Simulation summary

BaCa2Ti2H14 (I4/mmm, #139)
functional: DFT-r2SCAN
lattice vibrational entropy at 50 K: 13 J/(mol K)
lattice vibrational entropy at 100 K: 51 J/(mol K)
lattice vibrational entropy at 200 K: 122 J/(mol K)
lattice vibrational entropy at 298 K: 182 J/(mol K)
lattice vibrational entropy at 600 K: 367 J/(mol K)
lattice vibrational entropy at 1000 K: 560 J/(mol K)

1T-niobium(IV) telluride (P-3m1, #164)
functional: PBEsol+DMFT at 600 K with a fixed double counting, paramagnetic
Eg (DMFT, paramagnetic): 0.0 eV
DMFT quasiparticle mass enhancement m*/mb: 1.14
linear specific-heat coefficient γ (DMFT, per f.u.): 5.9 mJ/(mol K²)
instantaneous local moment (DFT+DMFT): 1.773 Bohr magnetons
local magnetic moment at long times in dynamical mean-field theory: 0.23 Bohr magnetons
measured: NbTe2 (C2/m): band gap 0 eV (a metal, no gap), Sommerfeld coefficient 3 mJ/(mol K²)

La4Ge2Bi (I-42d)
functional: DFT-r2SCAN
ΔE_hull: 21 meV atom⁻¹
cohesive energy of the solid: 4.69 eV per atom
D(EF): 0.66 per eV per atom
band-structure Sommerfeld coefficient γ_band: 10.92 mJ/(mol K²)
mass per unit volume: 6.89 g cm⁻³
energy of formation including the spin-orbit interaction: -1.008 eV per atom

USnTe (P4/nmm, #129)
functional: r2SCAN+rVV10
ΔE_hull: 0.0 meV atom⁻¹
cohesive energy of the solid: 4.74 eV per atom
D(EF): 0.94 per eV per atom
band-structure Sommerfeld coefficient γ_band: 6.66 mJ/(mol K²)
mass per unit volume: 9.47 g cm⁻³
energy of formation including the spin-orbit interaction: -0.739 eV per atom
measured: density 9.7 g/cm³ (tetragonal, calculated from X-ray cell)

Y4PdZn (F-43m, #216)
functional: DFT-r2SCAN
ΔE_hull: 24 meV atom⁻¹
cohesive energy of the solid: 4.10 eV per atom
D(EF): 0.83 per eV per atom
band-structure Sommerfeld coefficient γ_band: 11.76 mJ/(mol K²)
mass per unit volume: 5.65 g cm⁻³

Se0.4Ge0.38Te0.22 glass
functional: r2SCAN+rVV10
remark: a learned potential made the glass
vibrational contribution to the entropy at room temperature: 5.08 k_B per atom
zero-point energy: 25.3 meV atom⁻¹

Sn3CuNi2 (R-3c, #167)
functional: PBEsol+DMFT
γ: 6.786 mJ/(mol K²)

CuZr2Sb3 (P-4m2, #115)
functional: DFT-r2SCAN
lowest ω_opt(Γ) (< 0 if imaginary): 67.36 1/cm
average linear CTE at room temperature: 11.63 ppm/°C
thermodynamic Grüneisen parameter γth at room temperature: 1.848
Cp(300 K): 149.40 J/(mol K)
absolute entropy at 298.15 K: 234.30 J/(mol K)

Th2Au (I4/mcm)
functional: DFT-r2SCAN
ΔE_hull: 0.0 meV atom⁻¹
cohesive energy of the solid: 5.56 eV per atom
D(EF): 1.14 per eV per atom
band-structure Sommerfeld coefficient γ_band: 8.10 mJ/(mol K²)
mass per unit volume: 13.08 g cm⁻³
energy of formation including the spin-orbit interaction: -0.492 eV per atom

SrLa4Au5 (P4/mmm, #123)
functional: DFT-r2SCAN
ΔE_hull: 55 meV atom⁻¹
cohesive energy of the solid: 4.29 eV per atom
D(EF): 0.72 per eV per atom
band-structure Sommerfeld coefficient γ_band: 17.0 mJ/(mol K²)
mass per unit volume: 9.97 g cm⁻³
energy of formation including the spin-orbit interaction: -0.845 eV per atom

SrMn2C2 (I4/mmm)
functional: DFT-r2SCAN
ΔE_hull: 46 meV atom⁻¹
cohesive energy of the solid: 4.77 eV per atom
D(EF): 0.26 per eV per atom
band-structure Sommerfeld coefficient γ_band: 3.05 mJ/(mol K²)
mass per unit volume: 5.47 g cm⁻³

Mg3Au2Zn3 (Cmcm, #63)
functional: DFT-r2SCAN
ΔE_hull: 62 meV atom⁻¹
cohesive energy of the solid: 2.36 eV per atom
D(EF): 0.31 per eV per atom
band-structure Sommerfeld coefficient γ_band: 5.84 mJ/(mol K²)
mass per unit volume: 7.92 g cm⁻³
energy of formation including the spin-orbit interaction: -0.326 eV per atom